Computed values

r²SCAN predicts that Hf2Au(001) (I4/mmm) (terminated by half a layer of Au, with Hf beneath) has a surface energy of 1.60 J/m².
r²SCAN gives Sr2MgMn2As2O2(106) (I4/mmm) a surface energy of 1.27 J/m².
r²SCAN gives the (11-1) surface of Na2CuF4 (P21/c) (ending in NaF over F, F, NaF and 2 Cu) a surface energy of 0.38 J/m².
r²SCAN predicts that the (11-1) surface of Hg8Zn7VO16 (C2/m) has a surface energy of 0.33 J/m².
r²SCAN predicts that Li3In17N18(100) (Cm) has a surface energy of 1.36 J/m².
r²SCAN gives Mn5Co6Ge(01-14) (P-3m1) a surface energy of 2.31 J/m².
r²SCAN gives Ca3Cu4Si4(100) (Immm) (Ca3Cu4Si4-terminated, with Ca3Cu4Si4 beneath) a surface energy of 1.31 J/m².
r²SCAN gives Fe2Pd7(001) (Fmmm) a surface energy of 1.76 J/m².
HSE06 gives SrOs2O6(10-11) (P-31m) (d_slab = 6.8 Å) (remark: doubtful: it includes the strain energy of another functional's geometry) a surface energy of 0.41 J/m².
r²SCAN predicts that the (01-12) surface of CeY3Pa4C8 (R-3m) has a surface energy of 1.11 J/m².
r2SCAN+rVV10 gives LiGaSe2(110) (I-42d) a surface energy of 0.56 J/m².
r²SCAN gives SrCa2Ag2Al7(01-12) (R-3m) (AgAl2-terminated, with Ca beneath) a surface energy of 0.99 J/m².
r²SCAN predicts that Zr2Ir3Pt3(113) (P4mm) has a surface energy of 2.49 J/m².
PET-OMat-S (machine-learned potential) predicts that the (110) surface of CoAsO4 (Imma) (8.0 Å film) has a surface energy of 0.73 J/m².
PET-OMat-S (machine-learned potential) predicts that VS(110) (Pnma) (d_slab = 5.5 Å) has a surface energy of 1.06 J/m².
r²SCAN predicts that the (110) surface of ceria (CeO2) (Fm-3m) (CeO2-terminated, with CeO2 beneath) has a surface energy of 1.23 J/m². Experiment gives CeO2 (Fm-3m) a mean surface energy of 1.16 J/m² (surface enthalpy, anhydrous surface, averaged over facets, calorimetry on nanoparticles).
PET-OMat-S (machine-learned potential) gives TiNiAl6(010) (C2/m) (d_slab = 7.8 Å) a surface energy of 1.24 J/m².
PBEsol gives LuLaO2(11-20) (R-3m) (d_slab = 6.7 Å) a surface energy of 1.56 J/m².
r2SCAN+U predicts that the (013) surface of CrHfSbO6 (Pnc2) has a surface energy of 1.50 J/m².
PBEsol gives FeNi2Ge3(111) (Pnma) a surface energy of 1.73 J/m².
r²SCAN gives the (111) surface of RhIrP (F-43m) a surface energy of 1.87 J/m².
r2SCAN+rVV10 predicts that AgSi2SbAs2(010) (Cmc21) has a surface energy of 0.61 J/m².
r2SCAN+rVV10 gives CoAuCuSn3(10-10) (P-3m1) (d_slab = 7.0 Å) a surface energy of 1.20 J/m².
r²SCAN predicts that CdSiN2(100) (Pna21) (N-terminated, with CdSi beneath) has a surface energy of 1.73 J/m².
r²SCAN gives the (10-11) surface of Sn2NbSb(PO4)6 (R3) a surface energy of 1.20 J/m².
r²SCAN predicts that Li8Ca(001) (I4/mmm) has a surface energy of 0.44 J/m².
PBEsol gives the (110) surface of Ti4CO (I41md) (4.9 Å film) a surface energy of 2.79 J/m².
r²SCAN predicts that the (110) surface of HoFe4Al8 (I4/mmm) (ending in half a plane of Fe over 2 Al) has a surface energy of 2.02 J/m².
r²SCAN gives the (150) surface of Ta3W4B2 (Cmmm) a surface energy of 3.77 J/m².
r²SCAN gives La2GaAl5(010) (Amm2) (d_slab = 13.2 Å) a surface energy of 1.19 J/m².
r²SCAN predicts that the (100) surface of LaRh2P2 (P4/nmm) (ending in LaRh2P2 over LaRh2P2) has a surface energy of 1.02 J/m².
RPBE gives Fe2Co3Ga(11-21) (P-3m1) a surface energy of 2.10 J/m².